At the HSE06+SOC level, pseudocubic Si3P4 in P-43m shows an intrinsic Seebeck coefficient at 600 K of 32 μV K⁻¹ and an intrinsic Seebeck coefficient at 900 K of 27 μV K⁻¹.
According to HSE06+SOC, CaSb2Te4 in R-3m has an intrinsic Seebeck coefficient along the a axis at 300 K of -349 μV K⁻¹, an intrinsic Seebeck coefficient along the a axis at 600 K of -191 μV K⁻¹, an intrinsic Seebeck coefficient along the a axis at 900 K of -132 μV K⁻¹, an undoped c-axis Seebeck coefficient at 300 K of 206 μV K⁻¹, an undoped c-axis Seebeck coefficient at 600 K of 97 μV K⁻¹ and an undoped c-axis Seebeck coefficient at 900 K of 63 μV K⁻¹.
At the HSE06+SOC level, HfTiS4 in C2/m shows a Seebeck coefficient S of the undoped material in its most conductive direction at 600 K of -347 μV K⁻¹, a Seebeck coefficient S of the undoped material in its most conductive direction at 900 K of -196 μV K⁻¹, a 600 K undoped thermopower along the axis of second-highest σ of 108 μV K⁻¹, a 900 K undoped thermopower along the axis of second-highest σ of 52 μV K⁻¹, a S (undoped, third-best conducting axis, 600 K) of 780 μV K⁻¹ and a S (undoped, third-best conducting axis, 900 K) of 632 μV K⁻¹.
According to HSE06, TmAgSn in P6_3mc has an intrinsic Seebeck coefficient at 300 K of -11 μV K⁻¹, an intrinsic Seebeck coefficient at 600 K of -21 μV K⁻¹ and an intrinsic Seebeck coefficient at 900 K of -28 μV K⁻¹.
According to r2SCAN+SOC, AgCuAl2Te4 in I-42m (remark: The undoped crystal's own electrons and holes change the coefficient by 10 μV/K or more up to 10¹⁸ per cm³ at 900 K, and the second set's often at heavier doping and lower temperature too. Those values hang on the gap, and on giving electrons and holes the same relaxation time. r2SCAN usually makes a gap too narrow. HSE06 gives these bands a gap of 1.30 eV) has an intrinsic Seebeck coefficient at 600 K of -419 μV K⁻¹ and an intrinsic Seebeck coefficient at 900 K of -292 μV K⁻¹.
According to HSE06+SOC, ordered In0.5Ga0.5N in I-42d has an intrinsic Seebeck coefficient at 900 K of -590 μV K⁻¹.
At the r2SCAN+SOC level, Ba2NBr in R-3m (remark: The undoped crystal's own electrons and holes change the coefficient by 10 μV/K or more up to 10¹⁸ per cm³ at 900 K, and the second set's often at heavier doping and lower temperature too. Those values hang on the gap, and on giving electrons and holes the same relaxation time. r2SCAN usually makes a gap too narrow. HSE06 gives these bands a gap of 1.90 eV) shows an intrinsic Seebeck coefficient along the a axis at 900 K of -531 μV K⁻¹ and an undoped c-axis Seebeck coefficient at 900 K of -643 μV K⁻¹.
At the r2SCAN+SOC level, ordered CuTe0.5Se1.5 in Cc (remark: The undoped crystal's own electrons and holes change the coefficient by 10 μV/K or more up to 10¹⁹ per cm³ at 600 K and up to 10²⁰ at 900 K, and the second set's often at heavier doping and lower temperature too. Those values hang on the gap, and on giving electrons and holes the same relaxation time. r2SCAN usually makes a gap too narrow. HSE06 gives these bands a gap of 0.97 eV) shows a Seebeck coefficient S of the undoped material in its most conductive direction at 300 K of -85 μV K⁻¹, a Seebeck coefficient S of the undoped material in its most conductive direction at 600 K of -39 μV K⁻¹, a Seebeck coefficient S of the undoped material in its most conductive direction at 900 K of -4 μV K⁻¹, a 300 K undoped thermopower along the axis of second-highest σ of -304 μV K⁻¹, a 600 K undoped thermopower along the axis of second-highest σ of -76 μV K⁻¹ and a 900 K undoped thermopower along the axis of second-highest σ of 17 μV K⁻¹.